1. CuNi₉Ta₂ (P4/mmm, tetragonal): r²SCAN r²SCAN work of adhesion Wad with MgO(001) 0.59 J/m2